Computed values

With BEEF-vdW, we obtain for MoZr2Si2 [P4/mbm, No. 127] a cell volume V of 172.0 Å³ and a number of atoms in the cell of 10.